According to r2SCAN, monoclinic ZrAu2Zn6 in C2/m, No. 12 has a cell volume per atom of 16 A^3/atom.